{"compound": "Hf₀.₉₃Mg₀.₀₇OxNy glass (N/(N+O) = 0.23)", "method": "r2SCAN+rVV10", "remark": "a learned potential made the glass", "dens. [g cm⁻³]": 9.463, "modulus of elasticity in tension [GPa]": 148.633, "average coordination number of the cations": 6.019, "average bond length [angstrom]": 2.118, "energy of formation [eV per atom]": -3.196}
{"compound": "ZrNiAl-type YPdAl", "method": "r²SCAN", "ωp [eV]": 4.3, "square root of the mean-square Fermi velocity [×10⁶ m/s]": 0.45, "ω_log [meV]": 13, "λ-weighted rms phonon frequency √⟨ω²⟩ [meV]": 17, "λ⟨ω²⟩ [meV²]": 150, "phonon energy at which the cumulative electron-phonon coupling λ(ω) reaches half its total [meV]": 14}